Calculated properties

Ca4Y3ScTe8 [R-3m] was studied in r2SCAN+rVV10, where its unit cell volume (hexagonal axes) equals 1422 Å³ and its number of atoms in the cell equals 48.
Within rev-vdW-DF2, CsGdHgSe3 [Cmcm] is found to have a unit-cell volume (Z = 4) of 753.4 Å³.